Computed values

Ba2LaO3 in Immm was studied in r2SCAN, where its La–O nearest-neighbor distance equals 2.49 Å and its Ba–O nearest-neighbor distance equals 2.70 Å.